Simulation summary

Within r2SCAN + SOC, TlCaMoCl6 [P-31c] is found to have an orbital moments (spins along c, Mo) of -0.058 μB and an orbital moments (spins along [1 −1 0], Mo) of -0.059 μB.